Fm-3m Pt(110) on Pnma MoO3(100) by r²SCAN+rVV10 → closest atomic contact across the interface 1.99 Å, interface dipole -1.18 eV
CaGeN2(110) covered by CoSi2(110) by r²SCAN+rVV10 → closest atomic contact across the interface 1.75 Å, interface dipole 1.85 eV